Q: What does HSE06 hybrid DFT give for ordered ZnTe0.8Se0.2 in P3m1, No. 156?
A: The calculated least direct gap is 1.51 eV, the calculated band gap with spin-orbit coupling is 1.20 eV and the calculated least direct gap with spin-orbit coupling is 1.20 eV.

Task: estimate the SevenNet-l3i5 (machine-learned potential) result for ScTi2B6 in P6/mmm.
Answer: bulk modulus 220 GPa